At the r²SCAN+rVV10 with independent particles and HSE06's gap, at 589 nm level, orthorhombic InS shows an optical birefringence at λ = 589 nm (provided ħω is below the direct bandgap) of 0.609 and a refractive index at 589 nm (for photon energies below the direct gap) of 3.22.